Simulation summary

Formula; Symmetry; Theory; Remark; Bulk over shear modulus; Longitudinal sound speed [km/s]; Transverse sound speed [km/s]; Mean sound speed [km/s]; Debye temperature [K]; Minimum lattice thermal conductivity [W/(m K)]
KScHBP2O9; P-1; r2SCAN; -; 1.74; 6.06; 3.45; 3.84; 499; 1.4
Ta2Ga3; C2/m; r2SCAN; metallic, and in good metals electrons carry most of the heat; 1.83; 4.72; 2.66; 2.96; 347; 0.87
InPtBa2; No. 8; r2SCAN+rVV10; metallic, and in good metals electrons carry most of the heat; 3.12; 2.03; 0.96; 1.08; 94; 0.19
Pd6HfGe; No. 65; r2SCAN; metallic, and in good metals electrons carry most of the heat; 2.90; 4.65; 2.26; 2.54; 304; 0.83
K2Ti2O5; C2/m; r2SCAN; -; 2.08; 6.14; 3.32; 3.71; 442; 1.1
Sc2Al2Ge2C; I4/mmm; r2SCAN; metallic, and in good metals electrons carry most of the heat; 1.52; 6.75; 4.00; 4.43; 522; 1.3
Ga10Ba3GeO20; No. 12; r2SCAN; -; 2.24; 5.94; 3.14; 3.52; 442; 1.2
Ga2Zn5Ag4; No. 10; r2SCAN; metallic, and in good metals electrons carry most of the heat; 3.06; 3.91; 1.87; 2.10; 249; 0.67
Ni5Fe; No. 12; r2SCAN; metallic, and in good metals electrons carry most of the heat; 2.10; 6.19; 3.34; 3.73; 503; 1.5
ScSbTe; No. 62; r2SCAN+rVV10; -; 1.71; 4.36; 2.50; 2.77; 282; 0.61
Al2Cu3Zr; No. 191; r2SCAN; metallic, and in good metals electrons carry most of the heat; 1.62; 6.21; 3.61; 4.01; 488; 1.2
Ga3YSi; No. 12; r2SCAN; metallic, and in good metals electrons carry most of the heat; 1.84; 4.69; 2.63; 2.93; 325; 0.77
Al2ZnPtLa; No. 129; r2SCAN; metallic, and in good metals electrons carry most of the heat; 2.57; 4.42; 2.24; 2.51; 276; 0.67
TiZr2Ge2; No. 127; r2SCAN; metallic, and in good metals electrons carry most of the heat; 1.51; 6.11; 3.63; 4.02; 452; 1.1
Zn2AgCa; No. 63; r2SCAN; metallic, and in good metals electrons carry most of the heat; 2.91; 3.88; 1.88; 2.11; 233; 0.58
In2SrN2; No. 194; r2SCAN; -; 1.57; 5.29; 3.11; 3.45; 395; 0.95
Pt4TiSr2Ge3; No. 115; r2SCAN; metallic, and in good metals electrons carry most of the heat; 3.57; 3.91; 1.76; 1.99; 219; 0.57
Ba2SrZn2P4; C2/m; r2SCAN+rVV10; -; 1.63; 4.66; 2.71; 3.00; 308; 0.67
RhAg2CaF8; No. 10; r2SCAN; -; 2.16; 3.49; 1.87; 2.09; 258; 0.69
2H-molybdenum diselenide; No. 194; r2SCAN+rVV10; -; 1.44; 3.77; 2.26; 2.50; 271; 0.61
VAlF5; No. 71; r2SCAN+U; -; 2.51; 7.05; 3.60; 4.03; 525; 1.5
GaMg14Y; No. 38; r2SCAN; metallic, and in good metals electrons carry most of the heat; 2.80; 5.18; 2.55; 2.86; 301; 0.71
Ni8Co; No. 139; r2SCAN; metallic, and in good metals electrons carry most of the heat; 2.01; 6.33; 3.46; 3.86; 524; 1.5
Pt3Ir; No. 166; r2SCAN; metallic, and in good metals electrons carry most of the heat; 3.32; 4.39; 2.04; 2.29; 277; 0.77